DFT results

## MnUO4 (Cmmm)
r2SCAN+U results
Mn spin moment magnitude (with SOC): 4.13 μB
U spin moment magnitude (with SOC): 0.17 μB
total spin magnetic moment with spin-orbit coupling: 4.99 μB per formula unit

## TlCaFeBr$_{5}$ (C2/c, No. 15)
r2SCAN+U+rVV10 results
Fe spin moment magnitude (with SOC): 3.56 μB

## CaTiBi3 (Pbcm)
r2SCAN+rVV10 results
Ti spin moment magnitude (with SOC): 0.42 μB

## Gd2USe5 (Pnma)
r2SCAN meta-GGA results
Gd spin moment magnitude (with SOC): 6.98 μB
U spin moment magnitude (with SOC): 1.82 μB

## TlMnBr$_{3}$ (Pnma, No. 62)
r2SCAN+U+rVV10 results
Mn spin moment magnitude (with SOC): 4.52 μB

## Rb$_{2}$TlPuCl$_{6}$ (P2$_{1}$/c, No. 14)
r2SCAN+U results
Pu spin moment magnitude (with SOC): 4.55 μB
total spin magnetic moment with spin-orbit coupling: 4.85 μB per formula unit

## NaNpSn$_{2}$Cl$_{8}$ (P-1, No. 2)
r2SCAN+rVV10 results
Np spin moment magnitude (with SOC): 3.55 μB
total spin magnetic moment with spin-orbit coupling: 3.88 μB per formula unit

## Zr$_{2}$TaGa$_{2}$ (P4/mbm, No. 127)
r2SCAN meta-GGA results
Ta spin moment magnitude (with SOC): 0.43 μB

## Cs$_{2}$RbPu$_{3}$F$_{12}$ (R-3m, No. 166)
r2SCAN meta-GGA results
Pu spin moment magnitude (with SOC): 4.16 μB
total spin magnetic moment with spin-orbit coupling: 14.58 μB per formula unit

## CuCr2WO8 (Cmmm)
r2SCAN+U results
Cu spin moment magnitude (with SOC): 0.90 μB
Cr spin moment magnitude (with SOC): 2.00 μB
total spin magnetic moment with spin-orbit coupling: 3.00 μB per formula unit

## PaZrSe4 (C2/m)
r2SCAN+rVV10 results
Pa spin moment magnitude (with SOC): 0.59 μB
total spin magnetic moment with spin-orbit coupling: 0.81 μB per formula unit

## monoclinic Rb2La2USe6 (C2/m)
r2SCAN+rVV10 results
U spin moment magnitude (with SOC): 1.86 μB

## BiMn3O8 (P4332)
r2SCAN+U results
Mn spin moment magnitude (with SOC): 2.60 μB
total spin magnetic moment with spin-orbit coupling: 7.99 μB per formula unit

## Ag$_{2}$Cr$_{3}$TaS$_{8}$ (Pm, No. 6)
r2SCAN meta-GGA results
Cr spin moment magnitude (with SOC): 2.63 μB

## BaTa2F11 (Ibam)
r2SCAN meta-GGA results
Ta spin moment magnitude (with SOC): 0.19 μB
total spin magnetic moment with spin-orbit coupling: 0.95 μB per formula unit

## NiIrPt$_{2}$ (R3m, No. 160)
r2SCAN meta-GGA results
Ni spin moment magnitude (with SOC): 0.84 μB
Pt spin moment magnitude (with SOC): 0.16 μB